compound	symmetry	system	method	cleavage energy [J/m^2]
MnAsS4	C2/m	2D slab, 2-layer stack	rVV10	0.42
NbMo2Se4Te2	Cm	2D slab, 2-layer stack	rVV10	0.47
PdCo2Ta4Se12	C2/m	sheet, 2 layers	PET-OMat-S+D3(BJ) (machine-learned potential)	0.50
W4MoS6Te4	Cm	sheet, 2 layers	rVV10	0.47
WSnS4	Pmmn	2D slab, 1 monolayer	rVV10	0.44
PbGeI4	C2/m	2D slab, 3-layer stack	rVV10	0.27
V2CAs2	R-3m	2D slab, 2-layer stack	rVV10	0.48
InSb2Se	R3m	2D slab, 2-layer stack	r2SCAN+D3(BJ)	0.43